Calculated properties

AlHg2CuS4 in I-4 by r²SCAN → C16 -0.7 GPa
SnCo2La2GeC in Cm by r²SCAN → C44 28.5 GPa, C55 38.5 GPa, C66 32.6 GPa, C15 -19.9 GPa, C25 1.6 GPa, C35 2.9 GPa
TaNb6Ga in Pm-3 by r²SCAN → C11 278 GPa, C12 127 GPa, C44 67.9 GPa
Bi2FeGd6 in P-62m by r2SCAN+rVV10 → C11 101 GPa, C12 42.5 GPa, C13 39.1 GPa, C33 82.6 GPa, C44 35.4 GPa
HfNiON in P21/m by r²SCAN → C46 1.8 GPa
SnSbSe3 in P21/m by r2SCAN+rVV10 → C44 9.7 GPa, C55 9.5 GPa, C66 10.2 GPa, C15 -1.3 GPa, C25 1.9 GPa, C35 -0.2 GPa
Ga3InPt4La2 in P-4m2 by r²SCAN (remark: elastically unstable) → C11 126 GPa, C12 97.7 GPa, C13 127 GPa, C33 143 GPa, C44 35.0 GPa, C66 -9.6 GPa
Zn2GeSe4 in I-4 by r²SCAN → C16 2.2 GPa
MnTiS3O12 in R3c by r2SCAN+U and HSE06 → C11 77.0 GPa, C12 23.8 GPa, C13 69.0 GPa, C33 148 GPa, C44 57.8 GPa, C14 -16.7 GPa
SiC (silicon carbide) in P3m1 by r²SCAN → C11 531 GPa, C12 104 GPa, C13 51.5 GPa, C33 576 GPa, C44 173 GPa, C14 -33.5 GPa
Au3La3Sb4 in I-43d by r2SCAN+rVV10 and r2SCAN → C11 136 GPa, C12 55.0 GPa, C44 44.1 GPa
Ca5Ge3O11 in P-1 by r²SCAN → C44 25.2 GPa, C55 34.0 GPa, C66 46.5 GPa, C14 -10.1 GPa, C15 -2.6 GPa, C16 11.2 GPa
C14H12BrClOS in P1 by r2SCAN+rVV10 → C11 21.0 GPa, C12 7.6 GPa, C13 8.5 GPa, C22 17.5 GPa, C23 6.6 GPa, C33 21.2 GPa
Al3ZnSc3Ge2 in P-62m by r²SCAN → C11 172 GPa, C12 63.3 GPa, C13 56.3 GPa, C33 172 GPa, C44 71.3 GPa
Ni2La3Si4 in C2/m by r²SCAN → C44 48.6 GPa, C55 55.7 GPa, C66 52.7 GPa, C15 -8.0 GPa, C25 -6.6 GPa, C35 -11.1 GPa
Nb2Sr6O11 in P1 by r²SCAN → C44 50.9 GPa, C55 46.0 GPa, C66 44.5 GPa, C14 -1.3 GPa, C15 1.7 GPa, C16 4.2 GPa